First-principles data

formula & space group & functional & result \\
\hline
La$_2$NiLiSb$_4$ & P$\bar{4}$m2 & DFT-PBE & cell volume V 201.2 Å³; number of atoms in the cell 8 \\
YMn2O6 & P-31m & PET-OMat-S (machine-learned potential) & cell volume V (Z = 1) 105.2 Å³ \\
K$_3$Dy$_2$HoS$_6$ & C2/m & r2SCAN+rVV10 & cell volume V 606.7 Å³; number of atoms in the cell 24 \\
NaEuIrH$_6$ & F$\bar{4}$3m & DFT-r2SCAN & cell volume V (36 atoms) 397.8 Å³ \\
cubic BSb & - & HSE06+D3 & cell volume V (8 atoms) 137.8 Å³ \\
Au$_7$Cu & Fmmm & DFT-HSE06 & cell volume V 543.1 Å³; number of atoms in the cell 32 \\
InGa2Al2BAs6 & Cm & PET-OMAD-S (machine-learned potential) & cell volume V (24 atoms) 526.9 Å³ \\
2H-WSSe & - & PBE+D3(BJ) & cell volume V (6 atoms) 111.1 Å³ \\
BiSb$_3$Se$_6$ & Cm & rev-vdW-DF2 & cell volume V 551.9 Å³; number of formula units Z 2; volume per atom 27.60 Å³ \\
Ta$_3$V$_3$Si$_2$ & R32 & PET-OMat-S (machine-learned potential) & cell volume V (hexagonal axes, Z = 3) 358.9 Å³ \\
Mg3Sc2Si3O12 & P21/c & DFT-r2SCAN & cell volume V (Z = 4) 897.6 Å³ \\
zincblende MgSe & - & PBE+U & cell volume V 215.2 Å³; number of formula units Z 4 \\
V$_4$O$_7$ & P$\bar{1}$ & PBE+D3 & cell volume V 219.8 Å³; number of formula units Z 2 \\
RaIn$_2$Br$_6$ & R3 & r2SCAN+D3(BJ) & cell volume V (hexagonal axes, Z = 3) 1080 Å³ \\
CuCoAuSe$_3$ & P2$_1$/c & r2SCAN+rVV10 & cell volume V 1251 Å³; number of atoms in the cell 72 \\
MgMnCoPt & F$\bar{4}$3m & rMS-RPBEl & cell volume V 225.9 Å³; number of formula units Z 4 \\
TiAgGa$_2$ & I$\bar{4}$m2 & PET-OMat-S (machine-learned potential) & cell volume V (Z = 2) 134.1 Å³; volume per atom 16.76 Å³ \\
Cd$_2$VAsO$_7$ & Cm & SevenNet-0 (machine-learned potential) & cell volume V 323.2 Å³; number of formula units Z 2 \\
EuSO4 & Cmcm & DFT-r2SCAN & cell volume V (Z = 4) 347.3 Å³; volume per atom 14.47 Å³ \\
WTiN & C2/m & r2SCAN+SOC & cell volume V (12 atoms) 144.9 Å³; volume per atom 12.07 Å³ \\
SmMn2SiC & Cmcm & DFT-PBE & cell volume V 283.6 Å³; number of atoms in the cell 20 \\
Sc3ZnB5 & Cmcm & DFT-r2SCAN & cell volume V (Z = 4) 400.3 Å³ \\
Zr3Ge3N8 & R3 & DFT-PBEsol & cell volume V (hexagonal axes) 524.3 Å³; number of formula units Z 3 \\
RbYS$_2$ & P$\bar{3}$m1 & sX-LDA & cell volume V (4 atoms) 105.5 Å³ \\